Formula, Symmetry, System, Method, Result
monoclinic TlCoIrCl6, #5, 193Ir Mössbauer spectroscopy, r2SCAN+rVV10, isomer shift against Ir metal (Ir) -1.94 mm/s
orthorhombic Sc3Ir4Si4, #71, 193Ir Mössbauer spectroscopy, r2SCAN meta-GGA, isomer shift against Ir metal (Ir) 0.04 mm/s
hexagonal Mg3RhIr2Sn3, #189, 193Ir Mössbauer spectroscopy, r2SCAN meta-GGA, isomer shift against Ir metal (Ir) -0.23 mm/s
cubic MgIrBi, #216, 193Ir Mössbauer spectroscopy, r2SCAN meta-GGA, isomer shift against Ir metal (Ir) 0.33 mm/s; quadrupole splitting (Ir) 0.00 mm/s
orthorhombic Ni3IrGe2, #26, 193Ir Mössbauer spectroscopy, r2SCAN meta-GGA, isomer shift against Ir metal (Ir) -1.11 mm/s
tetragonal Sc4IrAg3, #123, 193Ir Mössbauer spectroscopy, r2SCAN meta-GGA, isomer shift against Ir metal (Ir) 1.54 mm/s
tetragonal YIrPdGe2, #119, 193Ir Mössbauer spectroscopy, r2SCAN meta-GGA, isomer shift against Ir metal (Ir) -0.63 mm/s
NbMoRhIr, Pmmm, 193Ir Mössbauer spectrum, r2SCAN meta-GGA, isomer shift against Ir metal (Ir) 1.32 mm/s